Calculated properties

When KRuTeO6 [P312] is calculated with r²SCAN, the modulus of rigidity (G) is 28.3 GPa, the E is 73.1 GPa, the Poisson's ratio (μ) is 0.29, the ρ is 4.33 g/cm^3, the bulk modulus −V(∂P/∂V) is 42.0 GPa and the A^U is 3.1.